Computed values

Hf$_{2}$TaTe$_{6}$ (C2/m, no. 12) | r2SCAN+rVV10 | reflectance dip wavelength: 530 nm | dip reflectivity R$_{dip}$: 23 %
Pm-3m BaZrO3(100) on P63/mmc WSe2(0001) | r2SCAN+rVV10 | ideal work of separation: 0.510 J m-2 | shortest distance across the interface: 3.03 angstrom | interface dipole: 0.0494 eV
Cs$_{2}$Te$_{5}$ (Cmcm, no. 63) | r2SCAN and r2SCAN+rVV10 | static k value: 18
Mg$_{3}$TiNi$_{2}$ (Fd$\bar{3}$m, no. 227) | r2SCAN | dimensionless electron–phonon coupling (EPC) strength λ: 0.19 | percentage of the electron-phonon coupling constant λ from the three lowest branches: 7 % | superconducting T$_{c}$: 0.00 K | anisotropic superconducting transition temperature: 0.00 K | phonon-enhanced Sommerfeld coefficient: 7.5 mJ/(K² mol of formula units) | density of states at the Fermi level for both spins: 0.44 per eV per atom
Rb$_{2}$LiPS$_{4}$ (Fddd, no. 70) | r2SCAN+rVV10 | energy separation between the two highest valence bands: 0.00 eV
SrMg$_{3}$In$_{2}$ (C2/m, no. 12) | r2SCAN | formation energy: -0.3 eV per atom
K$_{3}$BS$_{3}$ (P2$_{1}$/c, no. 14) | r2SCAN+rVV10 | 1D u$_{rms}$(K) at 0 K: 0.067 angstrom | 1D u$_{rms}$(B) at 0 K: 0.064 angstrom | 1D u$_{rms}$(S) at 0 K: 0.063 angstrom
amorphous 62Al$_{2}$O$_{3}$–31La$_{2}$O$_{3}$–7Sc$_{2}$O$_{3}$ (mol%) | r2SCAN+rVV10 (remark: a learned potential made the glass) | volumetric mass density: 4.40 g/cm³